DFT results

WMo2 (P-1, #2)
functional: DFT-PBEsol
frequency of the lowest Γ-point optical mode (negative values denote imaginary frequencies): 123.3 cm^-1